First-principles data

Formula & Space group & Theory & Phonon energy at 50% accumulation of the 77 K electrical resistivity [meV] \\
\hline
Rh3VTi4 & I4/mmm, No. 139 & r2SCAN meta-GGA & 18 \\